Computed values

Mg₃CdZn₂O₆ (#156), N at the O position (site 4 of 6), 1 in every 18 substituted | DFT-PBE | a-axis lattice constant: 3.336 Å | unit cell dimension c: 16.13 Å | mean distance between the dopant and its 4 nearest neighbours: 2.023 Å | change in average atomic volume: -0.328 %
MAX-phase Ti₂CGe, uniaxial strain ε = +0.75% along [0001] | DFT-PBEsol | a-axis lattice constant: 3.047 Å | unit cell dimension c: 12.98 Å | theoretical density: 5.739 g/cm^3 | mean nearest-neighbor separation: 2.262 Å | shortest center-to-vertex distance in the Ti coordination polyhedron: 2.105 Å | largest Ti–ligand distance in the first coordination shell: 2.105 Å; vs lab value: unstrained Ti2CGe (H-phase, P63/mmc): density = 5.64 g/cm³ (X-ray density, X-ray diffraction); unstrained Ti2CGe (MAX phase, P63/mmc): a = 3.07, c = 12.93 Å
rock-salt lithium chloride (#225) | DFT-PBEsol | a-axis lattice constant: 5.061 Å | theoretical density: 2.172 g/cm^3 | mean nearest-neighbor separation: 2.530 Å | mean Cl–neighbor distance (6 nearest neighbors): 2.530 Å; vs lab value: a = 5.14 Å (rock-salt, 323 K, salt in PDMS foam, dry N2, partly dehydrated, in situ XRD), density = 2.068 g/cm³ (rock salt, 295 K, X-ray density)
TiCu (P-6m2) | DFT-PBEsol | a-axis lattice constant: 2.655 Å | unit cell dimension c: 4.527 Å | theoretical density: 6.695 g/cm^3 | mean nearest-neighbor separation: 2.655 Å | shortest interatomic distance: 2.655 Å; vs lab value: TiCu (amorphous): density = 6.25 g/cm³
ordered Cd₀.₅Hg₀.₅Te (#115) | DFT-PBEsol | a-axis lattice constant: 4.607 Å | unit cell dimension c: 6.490 Å | theoretical density: 6.850 g/cm^3 | mean nearest-neighbor separation: 2.815 Å
MgCdTe2 (P-4m2), Li substituting for Mg, 1 in 8 | DFT-PBEsol | a-axis lattice constant: 4.566 Å | unit cell dimension c: 6.431 Å | mean distance between the dopant and its 4 nearest neighbours: 2.707 Å | change in average atomic volume: -0.889 %
CsCl-type LiHg (#221) | DFT-PBEsol | a-axis lattice constant: 3.259 Å; vs lab value: a = 3.29 Å (CsCl type, 298 K)
Nb₂TiC₃ (#71) | DFT-PBEsol | a-axis lattice constant: 3.114 Å | cell length b: 4.400 Å | unit cell dimension c: 9.334 Å | theoretical density: 7.004 g/cm^3 | mean nearest-neighbor separation: 2.184 Å